Simulation summary

1. zinc blende cadmium(II) telluride, indium–vacancy pair moving on the cadmium sublattice, 1- charge state: r2SCAN (remark: this method missed its lab check) 3D migration barrier 1.29 eV
2. rock salt sodium iodide, vacancy-mediated sodium self-diffusion, 1- charge state: RPA+ on HSE06's orbitals migration energy for a single jump over the shortest distance (4.57 Å) 0.53 eV
3. hexagonal lanthanum sesquioxide (P-3m1), silicon–vacancy pair moving on the lanthanum sublattice, 2- charge state: r2SCAN (remark: The lowest form's or the saddle's largest moves, in the smaller cell and then in HSE06, add up to over 0.8 Å, so HSE06's value is less sure) (0 0 1) in-plane migration barrier 2.25 eV, max. E_TS over solute jumps 2.25 eV, E_m (3D, upper bound) 3.31 eV
4. Nb3Se4 (P63/m), vacancy-mediated selenium self-diffusion, path: the easiest: r2SCAN on a learned potential's paths barrier height for migration 2.15 eV